## CaAl2O4 [No. 14]
a learned potential, harmonic, on a structure that the potential relaxed and DFT didn't results
ratio of the lowest phonon gap's upper edge to its lower (1 if there is no gap) by a learned potential: 1.04
zero-point energy by a learned potential: 82.7 meV per atom
vibrational entropy at 298 K by a learned potential: 112.7 J/(mol K)
measured: standard entropy 114 J/(mol K) (298 K)

## alpha-WB
DFT-PBEsol results
lowest optical phonon at the zone centre (negative if imaginary): 124.8 cm⁻¹
mean linear thermal expansion coefficient at 300 K: 5.443 10⁻⁶/K
mean Grüneisen parameter at 300 K: 1.932
heat capacity at constant pressure at 300 K: 38.26 J/(mol K)
entropy at 298.15 K: 41.26 J/(mol K)
measured: linear thermal expansion coefficient 6.9 10⁻⁶/K (293 to 2478 K, approximate), heat capacity 33.52 J/(mol K) (298.16 K), standard entropy 33.1 J/(mol K) (tetragonal, 298 K)